According to r²SCAN+rVV10, the hafnium vanadium telluride HfVTe4 in P2/m, No. 10 has a second-order elastic constant C11 of 79.0 GPa, a second-order elastic constant C12 of 19.5 GPa, a second-order elastic constant C13 of 20.1 GPa, a second-order elastic constant C22 of 86.1 GPa, a second-order elastic constant C23 of 17.7 GPa and a second-order elastic constant C33 of 36.8 GPa.

According to HSE, the barium strontium oxide BaSr5O6 in C2/m, No. 12 has a calculated energy gap of 4.44 eV.

At the r²SCAN level, the chromium cobalt boride Cr9CoB6 in I4/m, No. 87 shows a volume dependence of the magnetic moment, ∂ln m/∂ln V of 6.35 and an inverse volume compressibility of 205 GPa.

According to r²SCAN, intermetallic Pr2Zn5Pb in Cmcm, No. 63 has an unscreened Drude plasma energy of 2.92 eV, a minimum unscreened ħω_p over polarizations of 1.90 eV, an energy of the lowest plasmon mode of 13.12 eV, a solar energy absorption of an opaque layer of 43 %, a VLT (10 nm film) of 22 % and a hyperbolic window width of 0.00 eV.

According to r²SCAN+rVV10 with HSE06 band edges, Rb2AgAs3Se6 in P21/c, No. 14 (remark: only lower bounds) has a p-type limit of E_F − E_V of -0.07 eV and an n-type doping limit below the CBM of 0.64 eV.

At the MACE-MPA-0 (machine-learned potential) level, intermetallic RuCu4 in R-3m, No. 166 shows a V/N of 12.5 Å3/atom.

At the r²SCAN+rVV10 level, Bi2(SeO3)2(SeO4) in C2/c, No. 15 shows a shear modulus G of 24 GPa and a Young's modulus (Y) of 62 GPa.

According to GGA-PBEsol, intermetallic Co7Ni2(11-20) in P-31m, No. 162 (thickness t = 8.5 Å) has a magnetic moment of 1.47 Bohr magnetons per atom.

According to r²SCAN, the nickel copper aluminum germanide Ni7Cu6AlGe2 in Pmmm, No. 47 has a shear modulus G of 80 GPa and a Young's modulus (Y) of 209 GPa.

At the r²SCAN level, a (110)-oriented surface of sodium lanthanum molybdenum oxide Na3LaMo4O12 in Im-3, No. 204 shows a specific surface energy of 1.43 J m⁻².

According to r²SCANh, zircon-type scandium(III) phosphate (remark: the highest of several in any direction) has a LO phonon frequency at Γ of 1224 cm^-1.

According to r²SCAN, intermetallic ZrFeZn in Imma, No. 74 has a ρλ along the worst axis of 14.9 ×10⁻¹⁶ Ω m² and a spin polarisation of the current of 34 %.

According to GGA-PBEsol, MgY2Rh2 in Immm (at 1.5 GPa) has a near-Fermi-level density of states (DOS, window half-width ≈ 0.2 eV) of 0.532 states/eV per atom.

At the r²SCAN level, the titanium tin oxide TiSn3O8 in Immm, No. 71 shows an O 2p orbital occupancy per atom of 5.0 and a normalized first moment of the occupied O 2p projected density of states about the VBM of -2.53 eV.

At the r²SCAN level, the strontium niobium oxide Sr4Nb5O15 in C2/m, No. 12 shows a bulk modulus of 196 GPa.

At the HSE level, Mo3Ru4Ti in I4/mmm shows a near-Fermi-level density of states (DOS, window half-width ≈ 0.2 eV) of 0.343 states/eV per atom, a shear modulus (VRH average) of 109.4 GPa, a Young's modulus E in the Hill approximation of 290.5 GPa, a stiffness matrix element C11 of 399.6 GPa, a stiffness matrix element C12 of 219.1 GPa and a stiffness matrix element C13 of 217.2 GPa.

According to LDA, L21 MnPd2In (at 2.5 GPa) has a near-Fermi-level density of states (DOS, window half-width ≈ 0.2 eV) of 0.486 states/eV per atom, an average v_F of 6.454 10⁵ m/s, a spin polarization near the Fermi level of -24.81 % and a largest local spin magnetic moment μ_spin of 3.764 Bohr magnetons. In the lab, MnPd2In (cubic, Fm-3m) at ambient pressure shows an ordered moment of 4.3 μB (for Mn, 4.2 K).

According to r²SCAN+rVV10, C4H5N3BrCl in P-1, No. 2 has a nearest-neighbour bond length d(H–N) of 1.01 Å, a nearest-neighbour bond length d(C–H) of 1.08 Å, a nearest-neighbour bond length d(C–N) of 1.32 Å, a nearest-neighbour C–C distance of 1.37 Å, a nearest-neighbour bond length d(C–Br) of 1.88 Å and a nearest-neighbour bond length d(H–Cl) of 1.95 Å.

At the r²SCAN+U level, the (011) surface of Bi2FeGaO6 in Pc shows a specific surface energy of 0.74 J m⁻².

According to r²SCAN+rVV10, SrO (100) on BaO (100) has a work of separation of 0.415 J m⁻², a minimum interfacial distance of 2.67 Å and a potential step due to the interface dipole of 0.149 eV.

According to r²SCAN+rVV10, CH4Co2O7P2 in C2/c has a convex hull distance ΔE_hull of 37 meV per atom, an E_coh per atom of 4.82 eV/atom and a crystallographic density D_x of 3.14 g/cm³.

According to r²SCAN, potassium nickel(IV) periodate in P312, No. 149 (T = 300 K) has a median phonon group velocity (heat-carrying modes, minimum-κ direction) of 1.7 km/s and a median heat-carrier lifetime in the least thermally conductive direction of 13 ps.

According to N12, the copper mercury gallium selenide CuHg2GaSe4 in I-42m, No. 121 has a lowest optical-branch frequency at the BZ center (negative for an imaginary mode) of 35.70 cm^-1.

At the HSE level, the lanthanum yttrium scandium antimonide LaY2ScSb4 in P2/m, No. 10 shows a calculated energy gap of 0.00 eV.